formula  space group  functional  remark  total magnetic moment [μB per formula unit]
VHf2Se3Te3  P3m1, trigonal  r2SCAN+rVV10  another spin order may be lower  1.24
CoLa8BaSi6O26  P1, triclinic  r2SCAN+U  -  3.00
Ta4BSe8  R3m, rhombohedral  r²SCAN  the magnetic order is undecided  0.92
NiIn8Se7  R3m  r2SCAN+rVV10  -  0.00
Sr2Bi2IBr  P4mm  rev-vdW-DF2  -  0.00
hexagonal manganese monoantimonide  -  GGA-PBEsol  -  2.75
W2NiO6  Pnnm, orthorhombic  r2SCAN+U  -  0.00
silver iron oxide  I-42d, tetragonal  r²SCAN  -  0.00
FeW4Si2B  I4/mcm, tetragonal  r²SCAN  -  2.28
Ta5Ti3C4  Pmc2_1, orthorhombic  r²SCAN  -  0.00
FeAgCl5  P-1, triclinic  r2SCAN+rVV10  -  0.00
Zn2Co3Ge2  R-3m, rhombohedral  r²SCAN  -  0.00